Crystal; Symmetry; Method; Remark; Result
SnPb5O8; P2/m; PBEsol; -; unit-cell volume (14 atoms) 224.6 Å³
Fe3Ir8; C2/m; PET-OMat-S (machine-learned potential); -; "unit-cell volume 296.1 Å³; number of formula units Z 2"
L21 YAu2In; -; LDA; -; unit-cell volume (16 atoms) 316.5 Å³
Sc5AsBi4; Immm; r2SCAN; -; unit-cell volume (Z = 2) 516.6 Å³
Pd2Pt2Te; Cmcm; r2SCAN; -; unit-cell volume (20 atoms) 379.4 Å³
Ga2Ge3N4; P-1; r2SCAN; -; unit-cell volume (Z = 4) 496.4 Å³
PdNi3Au3In3; P3m1; r2SCAN; -; "unit-cell volume 172.7 Å³; number of formula units Z 1"
CaCoPtO6; P312; optB88-vdW; -; "unit-cell volume (Z = 1) 109.7 Å³; volume per atom 12.19 Å³"
Sr2Hf3S8; C2/m; PET-MAD-S 1.6 (machine-learned potential); -; "unit-cell volume 661.9 Å³; number of atoms in the cell 26"
bismuth orthoborate (BiBO3); R-3c; r2SCAN+rVV10; -; "unit-cell volume (hexagonal axes) 387.3 Å³; number of atoms in the cell 30"
NaInSe2; R-3m; revPBE+D3; -; "unit-cell volume (hexagonal axes) 278.8 Å³; number of formula units Z 3"
rock-salt PbTe; Fm-3m; LDA; -; "unit-cell volume (8 atoms) 259.9 Å³; volume per atom 32.48 Å³"
Ti2MoPd3Ge3; Amm2; r2SCAN+SOC; -; unit-cell volume (18 atoms) 277.2 Å³
ErSc2In3Se6; C2/m; r2SCAN+rVV10; -; unit-cell volume (Z = 2) 619.0 Å³
Ga2AlP3; Imm2; LDA; -; unit-cell volume (12 atoms) 237.0 Å³
silver gallium telluride (AgGaTe2); I-42d; PET-MAD-S 1.6 (machine-learned potential); -; "unit-cell volume (16 atoms) 492.4 Å³; volume per atom 30.78 Å³"
olivine-type LiScSiO4; -; r2SCAN+rVV10; -; unit-cell volume (28 atoms) 295.7 Å³
Rb3KC4O4; Amm2; PBEsol; -; "unit-cell volume 421.5 Å³; number of atoms in the cell 24"
FrRb2TaO4; I-42m; PET-MAD-S 1.6 (machine-learned potential); -; "unit-cell volume 383.3 Å³; number of atoms in the cell 16"
hafnium monosulfide (HfS); I41md; PET-OMat-S (machine-learned potential); -; "unit-cell volume 137.3 Å³; number of formula units Z 4; volume per atom 17.17 Å³"
Be3BPON4; P21; r2SCAN+rVV10; -; "unit-cell volume (20 atoms) 143.6 Å³; volume per atom 7.180 Å³"
Si4GeC2Sn; Pm; GFN1-xTB (tight binding); doubtful: it relaxed to a cell whose proportions differ from the given one's by over 8%; "unit-cell volume 132.3 Å³; number of formula units Z 1; volume per atom 16.54 Å³"
YTh3C4; Pm-3m; r2SCAN; -; unit-cell volume (8 atoms) 147.3 Å³
Na3OCl; Pm-3m; PW91; -; "unit-cell volume 94.19 Å³; number of formula units Z 1"
Pb4TeSe3; Pm-3m; PBEsol; -; "unit-cell volume 238.3 Å³; number of formula units Z 1"
HfH; P42/mmc; r2SCAN; -; "unit-cell volume 49.32 Å³; number of formula units Z 2"
Na2LiCa6N3Te3; C2/m; PET-OMat-S (machine-learned potential); -; unit-cell volume (30 atoms) 656.0 Å³
LuVS4; I41/amd; PET-OMat-S+D3(BJ) (machine-learned potential); -; "unit-cell volume 540.4 Å³; number of atoms in the cell 24"
hexagonal yttrium orthoaluminate; P63/mmc; PBEsol; -; unit-cell volume (10 atoms) 116.9 Å³
Sr4CuAuSb2; P4/mmm; MN15; -; "unit-cell volume 246.1 Å³; number of atoms in the cell 8"
MgGaAlO4; P4122; r2SCAN; -; "unit-cell volume 269.9 Å³; number of formula units Z 4; volume per atom 9.640 Å³"
Ca2MgAg3; P-3m1; r2SCAN+rVV10; -; "unit-cell volume 268.7 Å³; number of formula units Z 2; volume per atom 22.39 Å³"